First-principles data

| Formula | Space group | Method | Result |
|---|---|---|---|
| ordered Ba0.5Sr0.5TaO3 | No. 123 | MACE-MPA-0 (machine-learned potential) | unit cell volume (10 atoms) 137.5 Å³; volume per atom 13.75 Å³ |
| ordered W0.25Mo0.75S0.75Te1.25 | No. 6 | rev-vdW-DF2 | unit-cell volume 275.7 Å³; number of atoms in the cell 12 |
| TiW3S6Te2 | No. 156 | BEEF-vdW | cell volume V (12 atoms) 258.6 Å³ |
| Al6As2PSb3 | No. 25 | PET-OMat-S (machine-learned potential) | volume of the unit cell (12 atoms) 313.9 Å³ |
| WMoGeSi3 | No. 38 | HSE06 | volume of the unit cell 164.3 Å³; number of formula units Z 2; volume per atom 13.69 Å³ |
| Fe3Pt | P4/mmm | PET-OMat-S (machine-learned potential) | cell volume (4 atoms) 51.79 Å³; volume per atom 12.95 Å³ |
| CsCl-type MnZn | - | r²SCAN | cell volume V (2 atoms) 28.80 Å³ |
| TiAgB | P-3m1 | MACE-MPA-0 (machine-learned potential) | volume of the unit cell 79.41 Å³; number of atoms in the cell 6; volume per atom 13.23 Å³ |
| GaAlN2 | No. 156 | PET-OMAD-S+D3(BJ) (machine-learned potential) | cell volume V 128.9 Å³; number of formula units Z 3 |
| Ga2Al2P3Sb | No. 156 | PET-OMAD-S (machine-learned potential) | unit cell volume 177.0 Å³; number of formula units Z 1; volume per atom 22.13 Å³ |
| BaCN2 | R-3m | r²SCAN | cell volume (hexagonal axes) 245.6 Å³; number of formula units Z 3 |
| MgZn5S3Te3 | No. 157 | vdW-DF-C09 | unit cell volume 289.3 Å³; number of formula units Z 1; volume per atom 24.11 Å³ |
| Cu3O4 | No. 12 | r²SCAN | conventional cell volume (14 atoms) 145.0 Å³; volume per atom 10.36 Å³ |
| BaMn2Sn2 | No. 139 | HSE06 | cell volume V (10 atoms) 274.4 Å³ |
| FePd7 | No. 225 | r²SCAN | volume of the unit cell (Z = 4) 470.2 Å³; volume per atom 14.69 Å³ |
| AlGa5N6 | No. 146 | GAM | conventional cell volume (hexagonal axes, Z = 3) 426.8 Å³ |
| LiAu2Si | No. 225 | r²SCAN | unit cell volume (16 atoms) 241.7 Å³ |
| HfPt4Zn3 | No. 139 | r²SCAN | cell volume V 243.2 Å³; number of atoms in the cell 16 |
| TiNbO4 | No. 65 | PBE | unit cell volume 136.2 Å³; number of atoms in the cell 12; volume per atom 11.35 Å³ |
| CBr3F | No. 62 | PBEsol+D3(BJ) | unit cell volume (20 atoms) 465.4 Å³ |
| PdFe4Co4Ni | No. 99 | PBEsol | unit cell volume 113.1 Å³; number of atoms in the cell 10; volume per atom 11.31 Å³ |
| K2CdZn2O4 | No. 12 | r²SCAN | volume of the unit cell (18 atoms) 270.9 Å³; volume per atom 15.05 Å³ |
| LaAuO2 | Pnnm | PBEsol | unit cell volume (Z = 2) 132.6 Å³ |
| NiBBi | No. 2 | r2SCAN+rVV10 | conventional cell volume (Z = 26) 1262 Å³; volume per atom 16.18 Å³ |
| Sr2FeWO6 | No. 79 | r2SCAN+U | unit cell volume (40 atoms) 503.6 Å³; volume per atom 12.59 Å³ |
| TaW7 | P4/mmm | optB86b-vdW | cell volume (8 atoms) 128.6 Å³ |
| Ag3CrO4Cl | No. 129 | r²SCAN | unit-cell volume (18 atoms) 284.9 Å³ |
| Ga2Al4N5As | No. 8 | PET-MAD-S 1.6 (machine-learned potential) | conventional cell volume 293.2 Å³; number of formula units Z 2 |
| La2GaNiB2N2 | No. 115 | HSE06 | unit cell volume 108.5 Å³; number of formula units Z 1 |
| Al2B3N4Sb | No. 44 | PET-OMAD-S (machine-learned potential) | volume of the unit cell (Z = 2) 210.3 Å³; volume per atom 10.52 Å³ |
| Rb2MnCl5 | No. 123 | r2SCAN+U+rVV10 | unit cell volume (8 atoms) 236.1 Å³ |
| Hf3Se4 | No. 176 | r²SCAN | unit cell volume (14 atoms) 340.6 Å³ |